Task: estimate the PET-OMat-S (machine-learned potential) result for VZr5C4 (space group P-3m1, trigonal).
Answer: unit-cell volume (10 atoms) 150.3 Å³